Calculated properties

OFR2 predicts that cubic Ba2OsH6 (Fm-3m) has a unit cell volume (Z = 4) of 504.4 Å³ and a volume per atom of 14.01 Å³.
SCAN predicts that rhombohedral AuSbO2 (R-3m) has a unit cell volume (hexagonal axes, 12 atoms) of 206.2 Å³.
GGA-PBE gives FeAl2O4 (Fd-3m) a unit cell volume of 553.8 Å³, a number of atoms in the cell of 56 and a volume per atom of 9.890 Å³.
Tersoff (force field) predicts that 2H-GaAs has a unit cell volume (4 atoms) of 90.31 Å³.
r²SCAN+rVV10 predicts that hexagonal NiHf2GeTe5 (P63/mmc) has a cell volume V (Z = 2) of 467.6 Å³.
r2SCAN meta-GGA gives cubic Ag2Ru2O7 (Fd-3m) a unit cell volume of 1026 Å³ and a number of atoms in the cell of 88.
r2SCAN meta-GGA predicts that SnSiGe2 (Pmm2) has a cell volume V of 299.3 Å³, a number of formula units Z of 3 and a volume per atom of 24.94 Å³.
r2SCAN meta-GGA gives B2 ZrRu (Pm-3m) a cell volume (Z = 1) of 34.64 Å³ and a volume per atom of 17.32 Å³.
r2SCAN meta-GGA gives hexagonal Ni3In (P63/mmc) a conventional cell volume (Z = 2) of 101.5 Å³.
r²SCAN+rVV10 gives monoclinic Bi3SbS6 (P21/m) a unit cell volume (20 atoms) of 498.6 Å³.
GGA-PBEsol predicts that tetragonal BaO2 has a unit cell volume of 96.18 Å³, a number of atoms in the cell of 6 and a volume per atom of 16.03 Å³.
GGA-PBEsol gives YTl2GaSe4 (P2/m) a cell volume V (8 atoms) of 208.2 Å³.
r2SCAN meta-GGA predicts that α-MgSO4 has a conventional cell volume (24 atoms) of 264.7 Å³.
r²SCAN+rVV10 gives CsPbYBr6 (P312) a volume of the unit cell of 372.4 Å³ and a number of formula units Z of 1.
GGA-PBE gives TiW2TaSi4 (Pmm2) a conventional cell volume (8 atoms) of 122.0 Å³ and a volume per atom of 15.25 Å³.
GGA-PBEsol gives triclinic Ag4Ge2S2Te3Se (P1) a volume of the conventional unit cell of 313.1 Å³, a number of formula units Z of 1 and a volume per atom of 26.09 Å³.